tetragonal Sb2O9S2 (P4_12_12, no. 92) | r2SCAN meta-GGA | average vibrational frequency of the antimony atoms: 138 cm-1 | average vibrational frequency of the sulfur atoms: 673 cm-1 | average vibrational frequency of the oxygen atoms: 482 cm-1
tetragonal NiC4N6 (P4_2/mnm, no. 136) | r2SCAN meta-GGA | average vibrational frequency of the nickel atoms: 209 cm-1 | average vibrational frequency of the carbon atoms: 844 cm-1 | average vibrational frequency of the nitrogen atoms: 614 cm-1
trigonal IrPdSrO6 (P-31c, no. 163) | r2SCAN meta-GGA | average vibrational frequency of the strontium atoms: 125 cm-1 | average vibrational frequency of the palladium atoms: 257 cm-1 | average vibrational frequency of the iridium atoms: 194 cm-1 | average vibrational frequency of the oxygen atoms: 452 cm-1
BaPt2S3 (P41212) | r2SCAN meta-GGA | average vibrational frequency of the barium atoms: 66 cm-1 | average vibrational frequency of the platinum atoms: 126 cm-1 | average vibrational frequency of the sulfur atoms: 294 cm-1
tetragonal MnZnCu2S4 (I-42m, no. 121) | r2SCAN meta-GGA | average vibrational frequency of the copper atoms: 136 cm-1 | average vibrational frequency of the zinc atoms: 141 cm-1 | average vibrational frequency of the manganese atoms: 188 cm-1 | average vibrational frequency of the sulfur atoms: 255 cm-1
hexagonal Al3NiY3Ge2 (P-62m, no. 189) | r2SCAN meta-GGA | average vibrational frequency of the yttrium atoms: 152 cm-1 | average vibrational frequency of the nickel atoms: 150 cm-1 | average vibrational frequency of the aluminum atoms: 239 cm-1 | average vibrational frequency of the germanium atoms: 160 cm-1
hexagonal YN (P6_3/mmc, no. 194) | r2SCAN meta-GGA | average vibrational frequency of the yttrium atoms: 194 cm-1 | average vibrational frequency of the nitrogen atoms: 428 cm-1
cubic NiMgCaH4 (P2_13, no. 198) | r2SCAN meta-GGA | average vibrational frequency of the calcium atoms: 149 cm-1 | average vibrational frequency of the magnesium atoms: 253 cm-1 | average vibrational frequency of the nickel atoms: 192 cm-1 | average vibrational frequency of the hydrogen atoms: 989 cm-1
cubic PtGdSb (F-43m, no. 216) | r2SCAN meta-GGA | average vibrational frequency of the gadolinium atoms: 124 cm-1 | average vibrational frequency of the platinum atoms: 86 cm-1 | average vibrational frequency of the antimony atoms: 128 cm-1
monoclinic MoInSr2O6 (P2_1/c, no. 14) | r2SCAN+U | average vibrational frequency of the strontium atoms: 131 cm-1 | average vibrational frequency of the indium atoms: 184 cm-1 | average vibrational frequency of the molybdenum atoms: 261 cm-1 | average vibrational frequency of the oxygen atoms: 389 cm-1
trigonal PdBaTeO6 (P312, no. 149) | r2SCAN meta-GGA | average vibrational frequency of the barium atoms: 95 cm-1 | average vibrational frequency of the palladium atoms: 266 cm-1 | average vibrational frequency of the tellurium atoms: 248 cm-1 | average vibrational frequency of the oxygen atoms: 456 cm-1
orthorhombic SnCr2TeO8 (Cmmm, no. 65) | r2SCAN+U | average vibrational frequency of the chromium atoms: 313 cm-1 | average vibrational frequency of the tin atoms: 214 cm-1 | average vibrational frequency of the tellurium atoms: 262 cm-1 | average vibrational frequency of the oxygen atoms: 488 cm-1
orthorhombic HfCrAgS4 (Imma, no. 74) | r2SCAN meta-GGA | average vibrational frequency of the silver atoms: 89 cm-1 | average vibrational frequency of the chromium atoms: 214 cm-1 | average vibrational frequency of the hafnium atoms: 99 cm-1 | average vibrational frequency of the sulfur atoms: 264 cm-1
monoclinic Ga2Ag2TeS3 (C2, no. 5) | r2SCAN meta-GGA | average vibrational frequency of the silver atoms: 69 cm-1 | average vibrational frequency of the gallium atoms: 173 cm-1 | average vibrational frequency of the tellurium atoms: 117 cm-1 | average vibrational frequency of the sulfur atoms: 254 cm-1
tetragonal Ga2Sr3O6 (I4/mmm, no. 139) | r2SCAN meta-GGA | average vibrational frequency of the strontium atoms: 147 cm-1 | average vibrational frequency of the gallium atoms: 243 cm-1 | average vibrational frequency of the oxygen atoms: 378 cm-1
FrOs2O6 (Fd-3m) | r2SCAN meta-GGA | phonon band centre: 328 cm-1 | equivalent Debye temperature for the first phonon frequency moment: 630 K | widest phononic band gap: 30 cm-1 | ZPVE: 61.1 meV atom⁻¹ | gravimetric heat capacity at constant volume (298 K): 0.252 J/g·K
Mg2TeSe (Cm) | r2SCAN+rVV10 | average vibrational frequency of the magnesium atoms: 238 cm-1 | average vibrational frequency of the tellurium atoms: 95 cm-1 | average vibrational frequency of the selenium atoms: 131 cm-1
monoclinic Bi4Te5S (Cm, no. 8) | r2SCAN+rVV10 | average vibrational frequency of the bismuth atoms: 69 cm-1 | average vibrational frequency of the tellurium atoms: 92 cm-1 | average vibrational frequency of the sulfur atoms: 176 cm-1
cubic NbAu3Te4 (P-43m, no. 215) | r2SCAN+rVV10 | average vibrational frequency of the gold atoms: 74 cm-1 | average vibrational frequency of the niobium atoms: 188 cm-1 | average vibrational frequency of the tellurium atoms: 124 cm-1
trigonal AlSrGeH (P3m1, no. 156) | r2SCAN meta-GGA | average vibrational frequency of the strontium atoms: 109 cm-1 | average vibrational frequency of the aluminum atoms: 286 cm-1 | average vibrational frequency of the germanium atoms: 153 cm-1 | average vibrational frequency of the hydrogen atoms: 1000 cm-1
orthorhombic AlGaCa2O5 (Ima2, no. 46) | r2SCAN meta-GGA | average vibrational frequency of the calcium atoms: 237 cm-1 | average vibrational frequency of the gallium atoms: 253 cm-1 | average vibrational frequency of the aluminum atoms: 394 cm-1 | average vibrational frequency of the oxygen atoms: 443 cm-1
monoclinic Ga2SrO4 (P2_1/c, no. 14) | r2SCAN meta-GGA | average vibrational frequency of the strontium atoms: 130 cm-1 | average vibrational frequency of the gallium atoms: 253 cm-1 | average vibrational frequency of the oxygen atoms: 445 cm-1
eta-Sn4Au (Ccce, no. 68) | r2SCAN meta-GGA | average vibrational frequency of the gold atoms: 70 cm-1 | average vibrational frequency of the tin atoms: 86 cm-1
monoclinic AuLa3O6 (P2/m, no. 10) | r2SCAN meta-GGA | average vibrational frequency of the lanthanum atoms: 138 cm-1 | average vibrational frequency of the gold atoms: 151 cm-1 | average vibrational frequency of the oxygen atoms: 376 cm-1
tetragonal Ru4MgSr10O20 (I4/m, no. 87) | r2SCAN meta-GGA | average vibrational frequency of the strontium atoms: 136 cm-1 | average vibrational frequency of the magnesium atoms: 359 cm-1 | average vibrational frequency of the ruthenium atoms: 270 cm-1 | average vibrational frequency of the oxygen atoms: 383 cm-1
monoclinic Rb2Ni(SO4)2·6H2O (P2_1/c, no. 14) | r2SCAN+U | average vibrational frequency of the rubidium atoms: 74 cm-1 | average vibrational frequency of the nickel atoms: 213 cm-1 | average vibrational frequency of the hydrogen atoms: 1713 cm-1 | average vibrational frequency of the sulfur atoms: 672 cm-1 | average vibrational frequency of the oxygen atoms: 457 cm-1
rhombohedral CdBr2 (R-3m, no. 166) | r2SCAN+rVV10 | average vibrational frequency of the cadmium atoms: 95 cm-1 | average vibrational frequency of the bromine atoms: 109 cm-1
orthorhombic C5H5BF4KNO (Pbcm, no. 57) | r2SCAN+rVV10 | average vibrational frequency of the fluorine atoms: 330 cm-1
orthorhombic Ag2TeS (Cmc2_1, no. 36) | r2SCAN+rVV10 | average vibrational frequency of the silver atoms: 78 cm-1 | average vibrational frequency of the tellurium atoms: 105 cm-1 | average vibrational frequency of the sulfur atoms: 219 cm-1
Sr5As3O12Cl apatite | r2SCAN meta-GGA | average vibrational frequency of the strontium atoms: 131 cm-1 | average vibrational frequency of the arsenic atoms: 331 cm-1 | average vibrational frequency of the oxygen atoms: 431 cm-1 | average vibrational frequency of the chlorine atoms: 146 cm-1
ZnRu2O6 (P321) | r2SCAN meta-GGA | phonon band centre: 376 cm-1 | equivalent Debye temperature for the first phonon frequency moment: 722 K | widest phononic band gap: 0 cm-1 | ZPVE: 70.0 meV atom⁻¹ | gravimetric heat capacity at constant volume (298 K): 0.464 J/g·K
trigonal AgAsTeO6 (P-31c, no. 163) | r2SCAN meta-GGA | average vibrational frequency of the silver atoms: 77 cm-1 | average vibrational frequency of the arsenic atoms: 303 cm-1 | average vibrational frequency of the tellurium atoms: 249 cm-1 | average vibrational frequency of the oxygen atoms: 482 cm-1